DFT results

AuCu (Pm3̄m) by MACE-MPA-0 (machine-learned potential) -> unit cell volume 30.25 Å³, number of formula units Z 1
zinc-blende cadmium sulfide by LDA -> cell volume V 195.3 Å³, number of atoms in the cell 8
Fe₂Rh₈Zn₂Sn₃Pb (I4/mmm) by r²SCAN -> conventional cell volume 484.9 Å³, number of formula units Z 2
ordered Sn₀.₆₂₅Si₀.₃₇₅ (P4̄3m) by r²SCAN -> conventional cell volume (8 atoms) 232.6 Å³
Sc₂Zr₄O₈Se₂S (P3m1) by r2SCAN+rVV10 -> volume of the conventional unit cell (17 atoms) 241.2 Å³, volume per atom 14.19 Å³
BaIrO₃ (barium iridate) (Cmcm) by r²SCAN -> unit-cell volume 269.8 Å³, number of atoms in the cell 20
SiS2 (P42/nmc) by PET-OMat-S+D3(BJ) (machine-learned potential) -> cell volume V 122.3 Å³, number of formula units Z 2
ZrTa2N (P4/nmm) by r²SCAN -> conventional cell volume 123.2 Å³, number of formula units Z 2
Ru₂CdAl₃ (Cmmm) by LDA -> unit-cell volume (Z = 2) 169.4 Å³
LaSc₂Br₃At₆ (Cm) by LDA -> unit cell volume 885.1 Å³, number of formula units Z 2, volume per atom 36.88 Å³
IrRhZnSn (F4̄3m) by r2SCAN+rVV10+SOC -> unit cell volume 239.3 Å³, number of atoms in the cell 16, volume per atom 14.96 Å³
BaPbZr₂O₆ (P4/mmm) by r²SCAN -> conventional cell volume 146.3 Å³, number of atoms in the cell 10, volume per atom 14.63 Å³
ordered SrHg₁.₅Cd₀.₅O₃ (P6₃/mcm) by SCAN -> unit cell volume 448.1 Å³, number of atoms in the cell 24
Na₁₄Bi₅ (I4̄) by r²SCAN -> conventional cell volume (Z = 2) 1113 Å³
ThSbSe (P4/nmm) by PBEsol -> volume of the conventional unit cell 154.8 Å³, number of atoms in the cell 6
TiIr (Pm3̄m) by PET-OMat-S (machine-learned potential) -> cell volume V 30.21 Å³, number of atoms in the cell 2
Zn5Ga2 (Ibam) by r²SCAN -> unit cell volume (28 atoms) 445.8 Å³
Pt₂PdSi₄ (R3̄m) by r²SCAN -> cell volume (hexagonal axes) 334.2 Å³, number of formula units Z 3, volume per atom 15.91 Å³
Co₅NiAl₆ (P2/m) by PET-OMAD-S (machine-learned potential) -> cell volume (12 atoms) 135.9 Å³, volume per atom 11.32 Å³
AgAl₄ (R3̄m) by EAM (force field) -> conventional cell volume (hexagonal axes, 15 atoms) 249.4 Å³
CdInSbTe (R3m) by HSE06 -> unit cell volume (hexagonal axes) 423.0 Å³, number of formula units Z 3
La₃Zn₃Si₂Ge (R32) by PET-OMAD-S (machine-learned potential) -> cell volume (hexagonal axes) 590.3 Å³, number of formula units Z 3
In₃Al₃P₂Sb₃As (P1) by PBEsol -> cell volume (12 atoms) 329.5 Å³
In2Se (Fmm2) by r²SCAN -> conventional cell volume (Z = 4) 343.9 Å³, volume per atom 28.66 Å³